Computed values

YRh3Ga2 (P6/mmm) was studied in r²SCAN, where its CIE 1976 lightness equals 85, its CIELAB a* equals -6, its color parameter b* equals 16 and its CIE 1976 a,b chroma equals 17.